Computed values

- ScIr2Ge (I4/mmm): r²SCAN unit cell volume (8 atoms) 121.2 Å³
- Ga8In (I4/mmm): r²SCAN unit cell volume 338.9 Å³, number of atoms in the cell 18
- cubic ThO2: PBE unit cell volume (Z = 4) 177.5 Å³
- Ta6AsSe3 (P21/m): r²SCAN unit cell volume 370.2 Å³, number of formula units Z 2
- cubic perovskite MgRbF3 (Pm-3m): LAK unit cell volume (Z = 1) 66.36 Å³
- V2Si (I4/mcm): PBEsol unit cell volume 155.1 Å³, number of atoms in the cell 12
- AlB7N8 (Imm2): LDA unit cell volume 285.3 Å³, number of atoms in the cell 32
- tetragonal WNiSr2O6: CHGNet 0.3.0 (machine-learned potential) unit cell volume (20 atoms) 256.0 Å³
- Au2Ti3 (I4/mmm): HSE12 unit cell volume (10 atoms) 168.5 Å³, volume per atom 16.85 Å³
- CuAuPt4 (P4/mmm): PET-OMat-S (machine-learned potential) unit cell volume (Z = 1) 92.15 Å³
- Mo3VCuS8 (R3m): r²SCAN unit cell volume (hexagonal axes) 685.6 Å³, number of atoms in the cell 39
- A15 Nb3Si: r²SCAN unit cell volume (Z = 2) 132.3 Å³, volume per atom 16.53 Å³
- ZrHf2CN2 (I4mm): vdW-DF3-opt1 unit cell volume (Z = 2) 142.7 Å³, volume per atom 11.89 Å³
- MgLiPO4 (Pnma): HSE06+D3 unit cell volume 270.2 Å³, number of formula units Z 4
- Sr2MnFeO5 (P4/mmm): r²SCAN unit cell volume 227.3 Å³, number of formula units Z 2
- Sr6MgAg (I4/mmm): MACE-MPA-0 (machine-learned potential) unit cell volume 711.5 Å³, number of formula units Z 2
- Ca2BeF6 (C2): HSE06 unit cell volume 224.8 Å³, number of formula units Z 2, volume per atom 12.49 Å³
- WGeSi (I4mm): PBE unit cell volume 87.25 Å³, number of formula units Z 2
- SnAuCu (I4/mmm): r²SCAN unit cell volume 217.1 Å³, number of atoms in the cell 12, volume per atom 18.09 Å³
- Na2InCrO4 (C2/m): MACE-MPA-0 (machine-learned potential) unit cell volume (Z = 2) 190.8 Å³
- AlPdMg4 (I422): rMS-RPBEl unit cell volume 241.8 Å³, number of atoms in the cell 12
- GaIn2I8 (C2/m): r2SCAN+rVV10 unit cell volume (Z = 2) 900.0 Å³
- HgGeSb2Te5 (P3m1): LDA unit cell volume 259.8 Å³, number of formula units Z 1
- IrRu4Nb3 (I4/mmm): HISS unit cell volume (16 atoms) 240.7 Å³